Au₇P₁₀I (space group No. 162); r²SCAN; mean Bader atomic volume of gold: 24.6 Å³; mean Bader atomic volume of phosphorus: 16.6 Å³; mean Bader atomic volume of iodine: 37.4 Å³
GaCu₁₅ (space group No. 123); r²SCAN; product of resistivity and electron mean free path along the least favourable axis: 8.44 ×10⁻¹⁶ Ω m²
CoSb2-type iridium pernitride, holes; HSE06+SOC; Seebeck coefficient S at room temperature and doping concentration 1e+18 cm⁻³: 488 μV K⁻¹; Seebeck coefficient S at room temperature and doping concentration 1e+19 cm⁻³: 303 μV K⁻¹; Seebeck coefficient S at room temperature and doping concentration 1e+20 cm⁻³: 173 μV K⁻¹; Seebeck coefficient S at room temperature and doping concentration 1e+21 cm⁻³: 65 μV K⁻¹
ScCdRbSe₃ (space group No. 11); r2SCAN+rVV10 shifted to the HSE06 gap; calculated absorption onset energy minus bandgap: 0.24 eV; direct-transition absorption onset at α = 10 × 10⁴ cm⁻¹: 3.16 eV; linear absorption coefficient (direct transitions, 589 nm): 0.00 per μm; ideal solar conversion efficiency of a 0.5 micron thick PV cell without phonon-assisted absorption: 5.6 %
BaSr2CaSb2O (space group I4mm), at 300 K; r2SCAN+rVV10; lattice contribution to the thermal conductivity along a within one grain of size 100 nm: 2.1 W/(m K); κL along b in a single 100 nm grain: 2.1 W/(m K); intragranular κ_lat along the c axis (grain size 100 nm): 0.64 W/(m K)
TiV3O8 (space group P1); r2SCAN+U; Ti 3d PDOS per atom integrated over occupied states: 1.9; occupied Ti 3d band center relative to the valence band maximum: -4.82 eV; V 3d PDOS per atom integrated over occupied states: 2.9; occupied V 3d band center relative to the valence band maximum: -4.11 eV; O 2p PDOS per atom integrated over occupied states: 4.9; occupied O 2p band center relative to the valence band maximum: -4.43 eV
CrTeI (space group No. 92); r2SCAN+rVV10; bulk elastic modulus: 31 GPa
Fm-3m RbH(110) on P4/nmm LiOH(001); r2SCAN+rVV10; work of separation: 0.43 J/m^2; minimum atom–atom distance between film and substrate: 1.59 Å; interface dipole: 0.42 eV
ZnAu₃Ba₂ (space group No. 69); r²SCAN; shortest Au–Zn distance: 2.60 Å; shortest Ba–Au distance: 3.45 Å
PdNiAg₂F₆ (space group No. 2); r2SCAN+U; hole effective mass at 14° from [101̄]: 2.3 m_e; hole effective mass at 26° from the normal to the bc plane: 13 m_e; effective mass of holes at 9° to the b-axis: 28 m_e
Sn₃PtRh₂La₃ (space group No. 189); r²SCAN; product of resistivity and electron mean free path along the least favourable axis: 33.4 ×10⁻¹⁶ Ω m²
C₈H₁₂N₂O₃ (space group No. 2); r2SCAN+rVV10; hole effective mass at 3 degrees from the crystallographic a direction: 3.2 m_e; hole effective mass at 9° from the normal to the ac plane: 26 m_e